Calculated properties

Calculations on a (110) slab of AgMgVO4 (Pnma) (top layer O, then O) with r2SCAN yield an outer atoms move out from slab middle (O) of 0.08 Å. With r2SCAN, we obtain for a (01-1) slab of Ca4ZrN4 (P-1) (top layer Ca, then N and Ca) an outer atoms move out from slab middle (Ca) of -0.02 Å.